Simulation summary

## MgSnF6 in Fm-3m
PBEsol results
lowest optical phonon frequency at Γ (imaginary shown as negative): -42.03 cm-1
average high-frequency dielectric constant: 1.956
directionally averaged long-wavelength refractive index: 1.399
birefringence (n$_{e}$ − n$_{o}$): 0.000